Calculated properties

crystal; symmetry; theory; states at the Fermi level [per eV per atom]
Ca₂La₃Mg₂; Cmmm; DFT-r2SCAN; 1.06